Computed values

Q: What does Boltzmann equation in r²SCAN+U, with La's mass set to 209 give for LaBiMn4O12 (No. 162) (temperature: 300, mass of: La, mass: 209.0) (remark: without scattering by spins)?
A: The r2SCAN+U phonon thermal conductivity in the b direction at 300 K from the Boltzmann transport equation with one element's atomic mass changed is 9.16 W/(m K) and the κ_ph ∥ c (300 K, phonon BTE, r2SCAN+U, mass of one atomic species changed) is 4.49 W/(m K).